First-principles data

When Ti₇Sn₁₆GeO₃₂ in I222, no. 23 is calculated with r2SCANh, the cell volume V (Z = 2) is 1702 Å³.
We ran r2SCAN+U+rVV10 on RbAgCo₂Cl₆ in C2/c, no. 15 and found that its volume of the unit cell (40 atoms) is 1033 Å³ and its volume per atom is 25.83 Å³.
When CuPt-ordered In2PAs in R3m is calculated with DFT-PBE, the unit-cell volume (hexagonal axes) is 333.8 Å³ and the number of formula units Z is 3.
When Be₅Si₅C₆N₂ in P3m1, no. 156 is calculated with DFT-r2SCAN, the volume of the unit cell is 156.2 Å³ and the number of atoms in the cell is 18.
When Nb₄W₃Mo₂ in P3̄m1, no. 164 is calculated with MACE-MPA-0 (machine-learned potential), the cell volume V is 151.8 Å³ and the number of formula units Z is 1.
We ran DFT-PBEsol on Ga₃BP₄ in P4̄3m, no. 215 and found that its cell volume is 141.3 Å³ and its number of formula units Z is 1.
We ran MACE-MPA-0 (machine-learned potential) on MnSbO3 in R3m and found that its volume of the conventional unit cell (hexagonal axes) is 199.0 Å³, its number of atoms in the cell is 15 and its volume per atom is 13.27 Å³.
We ran r2SCAN+rVV10 on CaBi₂Ta₂O₉ in I4/mmm, no. 139 and found that its unit-cell volume is 366.8 Å³ and its number of atoms in the cell is 28.